First-principles data

Calculations on antisite S on the As sublattice (S_As) in tetragonal CuGa2AsS2 (space group I-4m2, no. 119) (in the growth that favours it most) with r2SCAN with HSE06 band edges yield a formation energy with Fermi level at valence band top (charge +1) of -0.35 eV, a formation energy with Fermi level at valence band top (charge 0) of 0.80 eV and a formation energy with Fermi level at valence band top (charge -1) of 2.41 eV.
With HSE06 + SOC, we obtain for conduction electrons in orthorhombic LiSrSb (space group Pnma, no. 62) a Seebeck coefficient at 600 K (doping 1e+18 per cm³) of -556 μV/K, a Seebeck coefficient at 600 K (doping 1e+19 per cm³) of -361 μV/K, a Seebeck coefficient at 600 K (doping 1e+20 per cm³) of -192 μV/K and a Seebeck coefficient at 600 K (doping 1e+21 per cm³) of -72 μV/K.
With r2SCAN meta-GGA, we obtain for cubic Nb15Rh (space group Pm-3m, no. 221) an interband ε2 (3 eV) of 17 and an interband ε2 (5 eV) of 17.
With r2SCAN+U, we obtain for rhombohedral NaTl2V3F12 (space group R-3m, no. 166) an electron effective mass of 5.20 m_e.
With r2SCAN+rVV10, we obtain for the (102) facet of tetragonal CdIn2GeN4 (space group I-42m, no. 121) a surface ionization energy of 5.4 eV.
Calculations on monoclinic CaAg3In2 (space group C2/m, no. 12) with r2SCAN meta-GGA yield a reflectance (450 nm) of 63 %, a reflectance (550 nm) of 67 %, a reflectance (633 nm) of 67 % and a reflectance (650 nm) of 68 %.
With r2SCAN meta-GGA, we obtain for cubic MoCrCo2 (space group Fm-3m, no. 225) a Curie temperature of 785 K, a mean field temperature of 1100 K, a Curie Weiss temperature of 1100 K and a magnon bandwidth of 418 meV.
With r2SCAN meta-GGA, we obtain for Zr2Zn (space group I4/mmm) a mean Bader basin volume (Zr) of 19.1 Å³ and a mean Bader basin volume (Zn) of 21.6 Å³.
With r2SCAN meta-GGA, we obtain for tetragonal SrNbO2N (space group P4mm, no. 99) a mean Bader charge (Sr) of 1.61 e, a mean Bader charge (Nb) of 2.60 e, a mean Bader charge (O) of -1.34 e and a mean Bader charge (N) of -1.54 e.
With r2SCAN meta-GGA, we obtain for monoclinic AgTa3O8 (space group P2_1/c, no. 14) a nearest neighbours (Ta–O) of 1.85 Å and a nearest neighbours (Ag–O) of 2.30 Å.
With r2SCAN+rVV10, we obtain for monoclinic C15H17NO3 (space group P2_1, no. 4) a mean Bader charge (C) of 0.27 e, a mean Bader charge (H) of 0.05 e, a mean Bader charge (O) of -1.20 e and a mean Bader charge (N) of -1.25 e.
With r2SCAN+U+rVV10, we obtain for monoclinic MnICl3 (space group P2_1/c, no. 14) a sizes of spin moments (with spin-orbit coupling, Mn) of 3.93 μB.
With r2SCAN shifted to the HSE06 gap, we obtain for La2SiO4(CN2) (space group P21/c) a refractive index at long wavelengths of 1.92, an electronic permittivity of 3.67, a refractive index at 589 nm of 1.95, a birefringence at long wavelengths of 0.165, a birefringence at 589 nm of 0.180 and a Abbe number of 42.
With HSE06 hybrid DFT, we obtain for orthorhombic TaW5 (space group Cmmm, no. 65) a volume of 16 Å³/atom.
Calculations on hexagonal SrFe3Cr9O19 (space group P6_3/mmc, no. 194) with r2SCAN+U yield an energy above hull of 0.0 meV/atom and a density of 5.10 g/cm³.
With r2SCAN meta-GGA, we obtain for the (10-1) surface of Co2GeP (space group P21/c) (no spin) a surface energy of 1.8 J/m2.